Simulation summary

* Ba2Zr7O16 [R-3], fluorine substituting for oxygen, Wyckoff site 18f, x = 0.01, y = 0.27, z = 0.96: r2SCAN with HSE06 band edges (remark: further charges may be stable) number of unpaired electrons per defect of charge +1 0.00, number of unpaired electrons per defect of charge 0 1
* zinc hexafluorotitanate [R-3], native fluorine interstitial: r2SCAN with HSE06 band edges number of unpaired electrons per defect of charge +1 0.00, number of unpaired electrons per defect of charge 0 1, number of unpaired electrons per defect of charge -1 0.00
* NbS4 [C2/c], chlorine substituting for sulfur, Wyckoff site 8f, x = 0.01, y = 0.15, z = 0.02: r2SCAN+rVV10 with HSE06 band edges (remark: further charges may be stable) number of unpaired electrons per defect of charge 0 1, number of unpaired electrons per defect of charge -1 0.00
* RbCu2VS4 [Ama2], V on Cu's site, site 4b at 0.25 0.4 0.25: r2SCAN with HSE06 band edges (remark: further charges may be stable) number of unpaired electrons per defect of charge +2 2, number of unpaired electrons per defect of charge -1 1